DFT results

CaNi2GeAs (P4/nmm) by r²SCAN+rVV10 → unit cell volume (Z = 2) 161.1 Å³